DFT results

When monoclinic MgIn3SnP5 [Cm] is calculated with r²SCAN, the high-frequency dielectric constant ε∞ (r2SCAN) is 9.30.
We ran r²SCAN on monoclinic NdScCl3 [C2/m] and found that its high-frequency dielectric constant ε∞ (r2SCAN) is 7.47.
We ran r²SCAN on rhombohedral CsK(ClO4)2 [R-3m] and found that its high-frequency dielectric constant ε∞ (r2SCAN) is 2.18.
We ran r²SCAN on rhombohedral CdGaAsS [R3m] and found that its high-frequency dielectric constant ε∞ (r2SCAN) is 8.44.
We ran r²SCAN on Li2Si2O5 [Pbcn] and found that its high-frequency dielectric constant ε∞ (r2SCAN) is 2.45.
We ran r²SCAN on Ag4Hg3Sn2Se9 [P1] and found that its high-frequency dielectric constant ε∞ (r2SCAN) is 9.30.
We ran r²SCAN on monoclinic Ga(NO2)(NO3)4 [C2] and found that its high-frequency dielectric constant ε∞ (r2SCAN) is 2.44.